First-principles data

CuBr-IV [#129] by r2SCAN+rVV10 and r2SCAN -> electron polaron coupling constant α 1.60, electron polaron binding energy Ep 23 meV, m*_pol (electron) 0.35 m0, hole Fröhlich parameter αh 3.60, hole polaron stabilization energy 53 meV, hole effective mass including the polaron correction 3.4 m0
ScAlO3 perovskite by r2SCAN meta-GGA -> electron polaron coupling constant α 5.18, electron polaron binding energy Ep 477 meV, hole Fröhlich parameter αh 3.28, hole polaron stabilization energy 298 meV, average energy of the polar longitudinal-optic modes 86 meV
CaBi2O4 [#15] by r2SCAN meta-GGA -> electron polaron coupling constant α 2.63, electron polaron binding energy Ep 133 meV, m*_pol (electron) 1.6 m0, average energy of the polar longitudinal-optic modes 49 meV
Sr3TaAs3O [#62] by r2SCAN+rVV10 and r2SCAN -> electron polaron coupling constant α 1.24, electron polaron binding energy Ep 31 meV, m*_pol (electron) 0.75 m0, hole Fröhlich parameter αh 1.61, hole polaron stabilization energy 41 meV, hole effective mass including the polaron correction 1.3 m0
elpasolite Cs2NaErF6 by r2SCAN meta-GGA -> electron polaron coupling constant α 4.20, electron polaron binding energy Ep 160 meV, m*_pol (electron) 1.2 m0, hole Fröhlich parameter αh 18.9, average energy of the polar longitudinal-optic modes 36 meV
Ag2GeO3 [#19] by r2SCAN meta-GGA -> electron polaron coupling constant α 1.23, electron polaron binding energy Ep 49 meV, m*_pol (electron) 0.68 m0, hole Fröhlich parameter αh 1.94, hole polaron stabilization energy 77 meV, hole effective mass including the polaron correction 1.9 m0
BaBi2O4 [#166] by r2SCAN+rVV10 and r2SCAN -> electron polaron coupling constant α 3.38, electron polaron binding energy Ep 169 meV, average energy of the polar longitudinal-optic modes 49 meV
SrYAgTe2Se [Cmcm] by r2SCAN+rVV10 and r2SCAN -> electron polaron coupling constant α 1.29, electron polaron binding energy Ep 28 meV, m*_pol (electron) 0.70 m0, hole Fröhlich parameter αh 1.14, hole polaron stabilization energy 25 meV, hole effective mass including the polaron correction 0.50 m0
Sr2(CN2)Cl2 [C2/m] by r2SCAN meta-GGA -> electron polaron coupling constant α 2.71, electron polaron binding energy Ep 104 meV, m*_pol (electron) 0.86 m0, hole Fröhlich parameter αh 7.93, average energy of the polar longitudinal-optic modes 37 meV
Li3Sr2NbN4 [#58] by r2SCAN meta-GGA -> electron polaron coupling constant α 2.11, electron polaron binding energy Ep 106 meV
Na2Ca2(CO3)3 [Amm2] by r2SCAN meta-GGA -> electron polaron coupling constant α 3.66, electron polaron binding energy Ep 220 meV, m*_pol (electron) 1.7 m0, hole Fröhlich parameter αh 7.40, average energy of the polar longitudinal-optic modes 57 meV
Rb2PdTe2 [#71] by r2SCAN+rVV10 and r2SCAN -> electron polaron coupling constant α 1.34, electron polaron binding energy Ep 17 meV, m*_pol (electron) 0.63 m0, hole Fröhlich parameter αh 1.75, hole polaron stabilization energy 22 meV, average energy of the polar longitudinal-optic modes 12 meV
Er2(C2O4)(HPO3)2·4H2O [P-1] by r2SCAN meta-GGA -> electron polaron coupling constant α 11.4, hole Fröhlich parameter αh 11.7, average energy of the polar longitudinal-optic modes 58 meV
YSc(AsO4)2 [#119] by r2SCAN meta-GGA -> electron polaron coupling constant α 2.17, electron polaron binding energy Ep 150 meV, m*_pol (electron) 0.89 m0, hole Fröhlich parameter αh 5.52, average energy of the polar longitudinal-optic modes 67 meV
Tm6UO12 [#148] by r2SCAN meta-GGA -> electron polaron coupling constant α 10.1, average energy of the polar longitudinal-optic modes 65 meV
MgCd4O5 [I-4] by r2SCAN meta-GGA -> electron polaron coupling constant α 0.554, electron polaron binding energy Ep 32 meV, m*_pol (electron) 0.17 m0, hole Fröhlich parameter αh 2.00, hole polaron stabilization energy 118 meV
CdZn4Se4S [#44] by r2SCAN meta-GGA -> electron polaron coupling constant α 0.417, electron polaron binding energy Ep 13 meV, m*_pol (electron) 0.14 m0, hole Fröhlich parameter αh 0.939, hole polaron stabilization energy 30 meV, average energy of the polar longitudinal-optic modes 31 meV
Er2O2S [#164] by r2SCAN meta-GGA -> electron polaron coupling constant α 1.67, electron polaron binding energy Ep 99 meV, m*_pol (electron) 0.90 m0, hole Fröhlich parameter αh 2.34, hole polaron stabilization energy 141 meV
NH4Al(CO3)(OH)2 [Pnma] by r2SCAN+rVV10 and r2SCAN -> electron polaron coupling constant α 2.51, electron polaron binding energy Ep 210 meV, m*_pol (electron) 1.0 m0, hole Fröhlich parameter αh 7.21, average energy of the polar longitudinal-optic modes 82 meV
Ca2Ta2O7 [#36] by r2SCAN meta-GGA -> electron polaron coupling constant α 3.08, electron polaron binding energy Ep 209 meV, m*_pol (electron) 1.6 m0, average energy of the polar longitudinal-optic modes 66 meV
Li2B3O4F3 [#19] by r2SCAN meta-GGA -> electron polaron coupling constant α 2.79, electron polaron binding energy Ep 263 meV, m*_pol (electron) 1.3 m0, average energy of the polar longitudinal-optic modes 91 meV
AgGaSnTe4 [I-4] by r2SCAN+rVV10 and r2SCAN -> electron polaron coupling constant α 0.319, electron polaron binding energy Ep 5.7 meV, m*_pol (electron) 0.40 m0, hole Fröhlich parameter αh 0.323, hole polaron stabilization energy 5.8 meV, hole effective mass including the polaron correction 0.43 m0
KSc2F7 [#65] by r2SCAN meta-GGA -> electron polaron coupling constant α 9.52, average energy of the polar longitudinal-optic modes 54 meV
Ca2GeB2O7 [#113] by r2SCAN meta-GGA -> electron polaron coupling constant α 2.29, electron polaron binding energy Ep 184 meV, m*_pol (electron) 0.93 m0, average energy of the polar longitudinal-optic modes 78 meV
spinel MgIn2O4 [Fd-3m] by r2SCAN meta-GGA -> electron polaron coupling constant α 1.16, electron polaron binding energy Ep 86 meV, m*_pol (electron) 0.35 m0, hole Fröhlich parameter αh 4.01, hole polaron stabilization energy 312 meV, average energy of the polar longitudinal-optic modes 74 meV
NaGaCl4 [P212121] by r2SCAN+rVV10 and r2SCAN -> electron polaron coupling constant α 3.79, electron polaron binding energy Ep 92 meV, m*_pol (electron) 1.3 m0, average energy of the polar longitudinal-optic modes 23 meV
TiFeCoAl [F-43m] by r2SCAN meta-GGA -> electron polaron coupling constant α 0.159, electron polaron binding energy Ep 7.2 meV, m*_pol (electron) 0.90 m0, hole Fröhlich parameter αh 0.117, hole polaron stabilization energy 5.4 meV, hole effective mass including the polaron correction 0.52 m0
MgAl2Se4 [I-4] by r2SCAN+rVV10 and r2SCAN -> electron polaron coupling constant α 0.705, electron polaron binding energy Ep 30 meV, average energy of the polar longitudinal-optic modes 42 meV
CsYZnSe3 [#63] by r2SCAN+rVV10 and r2SCAN -> electron polaron coupling constant α 2.11, electron polaron binding energy Ep 49 meV, m*_pol (electron) 1.0 m0, hole Fröhlich parameter αh 2.22, hole polaron stabilization energy 52 meV, hole effective mass including the polaron correction 1.1 m0
Sr3Ni2O5 [#71] by r2SCAN+U -> electron polaron coupling constant α 2.12, electron polaron binding energy Ep 122 meV, m*_pol (electron) 1.5 m0, average energy of the polar longitudinal-optic modes 58 meV
RbCuO [I4/mmm] by r2SCAN meta-GGA -> electron polaron coupling constant α 2.47, electron polaron binding energy Ep 56 meV, m*_pol (electron) 0.90 m0, hole Fröhlich parameter αh 10.9, average energy of the polar longitudinal-optic modes 22 meV
Cu2ZnGeSe2S2 [#31] by r2SCAN meta-GGA -> electron polaron coupling constant α 0.178, electron polaron binding energy Ep 5.6 meV, m*_pol (electron) 0.14 m0, hole Fröhlich parameter αh 0.378, hole polaron stabilization energy 12 meV, average energy of the polar longitudinal-optic modes 31 meV